With GGA-PBEsol, we obtain for YLuO3 (space group R32, No. 155) a cell volume (hexagonal axes, Z = 6) of 416.5 Å³.
Calculations on ZnSnF6 (space group Pm, No. 6) with SevenNet-0+D3(BJ) (machine-learned potential) yield a cell volume of 104.9 Å³, a number of atoms in the cell of 8 and a volume per atom of 13.11 Å³.
Calculations on Sc4FeRh5 (space group P4/mmm, No. 123) with r²SCAN yield a cell volume (10 atoms) of 158.9 Å³.
Calculations on K2TlAsF6 (space group R3, No. 146) with MS-PBEl yield a cell volume (hexagonal axes) of 611.0 Å³ and a number of formula units Z of 3.
Calculations on ZnGa2GeN4 (space group Pmn2_1, No. 31) with r²SCAN yield a cell volume (16 atoms) of 182.6 Å³.
With r2SCAN+D3(BJ), we obtain for Gd2CuO4 (space group I4/mmm, No. 139) a cell volume (Z = 2) of 176.8 Å³.
With HSE, we obtain for Ti2CuAu3In2 (space group P-4m2, No. 115) a cell volume (8 atoms) of 140.9 Å³.
Calculations on UZr2C3 (space group Immm, No. 71) with r²SCAN yield a cell volume (12 atoms) of 166.0 Å³.
Calculations on Fe3Te2 (space group Ibam, No. 72) with r2SCAN+rVV10 yield a cell volume of 412.0 Å³ and a number of formula units Z of 4.
Calculations on CuCd2InS4 (space group I-42m, No. 121) with HSE yield a cell volume of 377.8 Å³ and a number of atoms in the cell of 16.
Calculations on Hf8Mo (space group I4/mmm) with SevenNet-l3i5 (machine-learned potential) yield a cell volume (18 atoms) of 391.6 Å³ and a volume per atom of 21.76 Å³.
Calculations on Al2AsSb (space group R3m, No. 160) with GGA-PBE yield a cell volume (hexagonal axes) of 321.9 Å³ and a number of atoms in the cell of 12.
Calculations on BaSrAu2Ga2 (space group P-3m1) with r²SCAN yield a cell volume of 160.7 Å³, a number of formula units Z of 1 and a volume per atom of 26.79 Å³.
With r²SCAN, we obtain for SrCaIr3Rh (space group R-3m) a cell volume (hexagonal axes, 36 atoms) of 664.6 Å³.
Calculations on rock-salt GeS with LDA yield a cell volume of 152.3 Å³ and a number of formula units Z of 4.
Calculations on Zn6Mn2As2Te5 (space group P4_2/nmc, No. 137) with r2SCAN+rVV10 yield a cell volume of 759.0 Å³ and a number of atoms in the cell of 30.
Calculations on YSiGeNbO8 (space group I-4m2, No. 119) with LDA yield a cell volume (24 atoms) of 267.5 Å³ and a volume per atom of 11.14 Å³.
Calculations on MgHfIrGa (space group F-43m) with r2SCAN-L yield a cell volume of 267.9 Å³ and a number of atoms in the cell of 16.
With PET-OMat-S (machine-learned potential), we obtain for NiPdAu2In (space group P3m1, No. 156) a cell volume (5 atoms) of 91.19 Å³.
Calculations on Zn4SSe3 (space group I-42m, No. 121) with r²SCAN yield a cell volume of 350.4 Å³, a number of formula units Z of 2 and a volume per atom of 21.90 Å³.
Calculations on Fr2LiCeI6 (space group Fm-3m) with r2SCAN+U yield a cell volume of 1833 Å³ and a number of formula units Z of 4.
Calculations on WMoRu2 (space group Pmmm) with r²SCAN yield a cell volume of 58.62 Å³ and a number of formula units Z of 1.
With r2SCAN+U+rVV10, we obtain for MnBr2·2H2O (space group C2/m) a cell volume (Z = 2) of 258.7 Å³ and a volume per atom of 14.37 Å³.
Calculations on In2AlP2Sb (space group I-4m2, No. 119) with PET-MAD-S 1.6 (machine-learned potential) yield a cell volume of 318.0 Å³, a number of atoms in the cell of 12 and a volume per atom of 26.50 Å³.